Simulation summary

Calculations on cubic Li$_2$YTl (Fm$\bar{3}$m) with r2SCAN yield an energy above hull of 0.0 meV/atom, a cohesive energy of 2.66 eV/atom, a states at Fermi level of 0.20 per eV per atom, an unenhanced Sommerfeld coefficient of 1.84 mJ/(mol K²), a density of 6.44 g/cm³ and a formation energy with spin-orbit coupling of -0.345 eV/atom.
With r2SCAN+U, we obtain for rhombohedral NiCr$_{15}$O$_{24}$ (R3) an energy above hull of 12 meV/atom, a states at Fermi level of 0.26 per eV per atom, an unenhanced Sommerfeld coefficient of 24.0 mJ/(mol K²) and a density of 5.24 g/cm³.
Calculations on Sc4Sb3Te (Cmmm) with r2SCAN+rVV10 yield an energy above hull of 8 meV/atom, a cohesive energy of 4.68 eV/atom, a states at Fermi level of 0.29 per eV per atom, an unenhanced Sommerfeld coefficient of 5.36 mJ/(mol K²), a density of 5.56 g/cm³ and a formation energy with spin-orbit coupling of -1.206 eV/atom.
With r2SCAN, we obtain for C14 Laves phase DyMg$_2$ (P6$_3$/mmc) an energy above hull of 0.0 meV/atom, a states at Fermi level of 0.93 per eV per atom, an unenhanced Sommerfeld coefficient of 6.54 mJ/(mol K²) and a density of 4.54 g/cm³.
Calculations on MnPd4Sb (C2/m) with r2SCAN yield an energy above hull of 66 meV/atom, a cohesive energy of 4.11 eV/atom, a states at Fermi level of 0.44 per eV per atom, an unenhanced Sommerfeld coefficient of 6.18 mJ/(mol K²), a density of 10.54 g/cm³ and a formation energy with spin-orbit coupling of -0.403 eV/atom.
Calculations on SrZn2Al5 (Immm) with r2SCAN yield an energy above hull of 41 meV/atom, a cohesive energy of 3.01 eV/atom, a states at Fermi level of 0.24 per eV per atom, an unenhanced Sommerfeld coefficient of 4.48 mJ/(mol K²) and a density of 3.84 g/cm³.
With r2SCAN, we obtain for Ta5Al (Cmmm) an energy above hull of 72 meV/atom, a cohesive energy of 7.32 eV/atom, a states at Fermi level of 0.93 per eV per atom, an unenhanced Sommerfeld coefficient of 13.08 mJ/(mol K²), a density of 14.62 g/cm³ and a formation energy with spin-orbit coupling of -0.091 eV/atom.
With r2SCAN, we obtain for monoclinic Zr$_2$AgIn$_2$ (C2/m) an energy above hull of 123 meV/atom, a cohesive energy of 4.03 eV/atom, a states at Fermi level of 0.57 per eV per atom, an unenhanced Sommerfeld coefficient of 6.75 mJ/(mol K²) and a density of 8.12 g/cm³.
Calculations on hexagonal Sr$_5$InAl$_5$ (P$\bar{6}$m2) with r2SCAN yield an energy above hull of 0.0 meV/atom, a cohesive energy of 3.01 eV/atom, a states at Fermi level of 0.58 per eV per atom, an unenhanced Sommerfeld coefficient of 15.1 mJ/(mol K²) and a density of 3.55 g/cm³.
Calculations on monoclinic AsP$_3$ (Pm) with r2SCAN+rVV10 yield an energy above hull of 77 meV/atom, a cohesive energy of 3.35 eV/atom, a states at Fermi level of 0.12 per eV per atom, an unenhanced Sommerfeld coefficient of 1.12 mJ/(mol K²) and a density of 3.90 g/cm³.
Calculations on rhombohedral Zr$_2$AsTe$_2$ (R$\bar{3}$m) with r2SCAN+rVV10 yield an energy above hull of 0.0 meV/atom, a cohesive energy of 5.20 eV/atom, a states at Fermi level of 0.34 per eV per atom, an unenhanced Sommerfeld coefficient of 4.00 mJ/(mol K²), a density of 6.50 g/cm³ and a formation energy with spin-orbit coupling of -1.191 eV/atom.
Calculations on tetragonal Y$_2$Ir$_4$Ga$_3$Al (P$\bar{4}$m2) with r2SCAN yield an energy above hull of 49 meV/atom, a cohesive energy of 5.74 eV/atom, a states at Fermi level of 0.40 per eV per atom, an unenhanced Sommerfeld coefficient of 9.5 mJ/(mol K²), a density of 10.97 g/cm³ and a formation energy with spin-orbit coupling of -0.835 eV/atom.
Calculations on Fe3PdAl4 (P2/m) with r2SCAN yield an energy above hull of 40 meV/atom, a cohesive energy of 4.43 eV/atom, a states at Fermi level of 0.36 per eV per atom, an unenhanced Sommerfeld coefficient of 6.72 mJ/(mol K²) and a density of 6.09 g/cm³.
Calculations on monoclinic Li$_2$CrHfS$_4$ (P2/m) with r2SCAN yield an energy above hull of 33 meV/atom, a cohesive energy of 4.60 eV/atom, a states at Fermi level of 0.29 per eV per atom, an unenhanced Sommerfeld coefficient of 5.36 mJ/(mol K²), a density of 4.46 g/cm³ and a formation energy with spin-orbit coupling of -1.493 eV/atom.
With r2SCAN+rVV10, we obtain for monoclinic Cs$_3$Pu$_2$ZrS$_6$ (C2/m) an energy above hull of 30 meV/atom, a cohesive energy of 4.73 eV/atom, a states at Fermi level of 0.44 per eV per atom, an unenhanced Sommerfeld coefficient of 12.4 mJ/(mol K²), a density of 5.69 g/cm³ and a formation energy with spin-orbit coupling of -1.864 eV/atom.
Calculations on rhombohedral SrCaIrGa (R3m) with r2SCAN+rVV10 yield an energy above hull of 43 meV/atom, a cohesive energy of 4.17 eV/atom, a states at Fermi level of 0.64 per eV per atom, an unenhanced Sommerfeld coefficient of 6.04 mJ/(mol K²), a density of 5.36 g/cm³ and a formation energy with spin-orbit coupling of -0.462 eV/atom.
Calculations on alpha-ThSi2-type LaSi$_2$ (I4$_1$/amd) with r2SCAN yield an energy above hull of 0.0 meV/atom, a cohesive energy of 5.13 eV/atom, a states at Fermi level of 0.44 per eV per atom, an unenhanced Sommerfeld coefficient of 3.15 mJ/(mol K²) and a density of 4.94 g/cm³. As measured, it has a Sommerfeld coefficient of 6 mJ/(mol K²) (ThSi2 type, polycrystal) and a density of 5.1 g/cm³.
Calculations on Sr2Ag3Ga4Al (P-4m2) with r2SCAN yield an energy above hull of 42 meV/atom, a cohesive energy of 3.06 eV/atom, a states at Fermi level of 0.41 per eV per atom, an unenhanced Sommerfeld coefficient of 9.7 mJ/(mol K²) and a density of 6.20 g/cm³.
With r2SCAN, we obtain for hexagonal Hf$_2$BiP (P6$_3$/mmc) an energy above hull of 0.0 meV/atom, a cohesive energy of 5.51 eV/atom, a states at Fermi level of 0.23 per eV per atom, an unenhanced Sommerfeld coefficient of 2.20 mJ/(mol K²), a density of 11.66 g/cm³ and a formation energy with spin-orbit coupling of -0.907 eV/atom.
Calculations on cubic Mn$_{21}$Ru$_2$C$_6$ (Fm$\bar{3}$m) with r2SCAN yield an energy above hull of 109 meV/atom, a cohesive energy of 4.34 eV/atom, a states at Fermi level of 0.56 per eV per atom, an unenhanced Sommerfeld coefficient of 38.0 mJ/(mol K²) and a density of 7.34 g/cm³.
Calculations on tetragonal Nb$_4$CoNi (I422) with r2SCAN yield an energy above hull of 0.0 meV/atom, a cohesive energy of 5.99 eV/atom, a states at Fermi level of 0.99 per eV per atom, an unenhanced Sommerfeld coefficient of 13.98 mJ/(mol K²) and a density of 8.75 g/cm³.
Calculations on SrMgAl2Ge2 (P-3m1) with r2SCAN yield an energy above hull of 142 meV/atom, a cohesive energy of 3.38 eV/atom, a states at Fermi level of 0.30 per eV per atom, an unenhanced Sommerfeld coefficient of 4.20 mJ/(mol K²) and a density of 3.99 g/cm³.
With r2SCAN, we obtain for YRuIn4 (Pmma) an energy above hull of 32 meV/atom, a cohesive energy of 3.72 eV/atom, a states at Fermi level of 0.31 per eV per atom, an unenhanced Sommerfeld coefficient of 4.38 mJ/(mol K²) and a density of 7.97 g/cm³.
Calculations on monoclinic CaCuMnTe$_3$ (P2$_1$/m) with r2SCAN+rVV10 yield an energy above hull of 82 meV/atom, a cohesive energy of 3.67 eV/atom, a states at Fermi level of 0.38 per eV per atom, an unenhanced Sommerfeld coefficient of 5.40 mJ/(mol K²), a density of 5.89 g/cm³ and a formation energy with spin-orbit coupling of -0.778 eV/atom.
With r2SCAN, we obtain for tetragonal CsSn$_4$O$_8$ (I4/m) an energy above hull of 40 meV/atom, a cohesive energy of 4.58 eV/atom, a states at Fermi level of 0.09 per eV per atom, an unenhanced Sommerfeld coefficient of 2.9 mJ/(mol K²), a density of 6.39 g/cm³ and a formation energy with spin-orbit coupling of -1.771 eV/atom.
Calculations on orthorhombic KCePuS$_4$ (Imma) with r2SCAN+rVV10 yield an energy above hull of 88 meV/atom, a cohesive energy of 4.98 eV/atom, a states at Fermi level of 1.50 per eV per atom, an unenhanced Sommerfeld coefficient of 24.85 mJ/(mol K²), a density of 4.31 g/cm³ and a formation energy with spin-orbit coupling of -1.950 eV/atom.
With r2SCAN, we obtain for tetragonal MgRuIr$_6$ (P4/mmm) an energy above hull of 27 meV/atom, a cohesive energy of 6.48 eV/atom, a states at Fermi level of 0.68 per eV per atom, an unenhanced Sommerfeld coefficient of 12.88 mJ/(mol K²), a density of 18.65 g/cm³ and a formation energy with spin-orbit coupling of -0.138 eV/atom.
With r2SCAN, we obtain for cubic Ti$_4$Rh$_7$Ge$_6$ (Im$\bar{3}$m) an energy above hull of 39 meV/atom, a cohesive energy of 5.44 eV/atom, a states at Fermi level of 0.33 per eV per atom, an unenhanced Sommerfeld coefficient of 13.1 mJ/(mol K²) and a density of 8.84 g/cm³.
With r2SCAN, we obtain for monoclinic Rh$_6$Ir$_2$Cu (C2/m) an energy above hull of 32 meV/atom, a cohesive energy of 5.63 eV/atom, a states at Fermi level of 1.17 per eV per atom, an unenhanced Sommerfeld coefficient of 24.93 mJ/(mol K²), a density of 14.44 g/cm³ and a formation energy with spin-orbit coupling of 0.005 eV/atom.
Calculations on Zr4In2BN (P-3m1) with r2SCAN yield an energy above hull of 70 meV/atom, a cohesive energy of 5.69 eV/atom, a states at Fermi level of 0.38 per eV per atom, an unenhanced Sommerfeld coefficient of 7.12 mJ/(mol K²) and a density of 6.90 g/cm³.
With r2SCAN, we obtain for orthorhombic Ti$_4$C$_3$O (Cmmm) an energy above hull of 6 meV/atom, a cohesive energy of 7.05 eV/atom, a states at Fermi level of 0.29 per eV per atom, an unenhanced Sommerfeld coefficient of 5.52 mJ/(mol K²) and a density of 5.05 g/cm³.
Calculations on monoclinic RhZn$_{13}$ (C2/m) with r2SCAN yield an energy above hull of 0.0 meV/atom, a cohesive energy of 1.90 eV/atom, a states at Fermi level of 0.20 per eV per atom, an unenhanced Sommerfeld coefficient of 6.6 mJ/(mol K²) and a density of 7.93 g/cm³.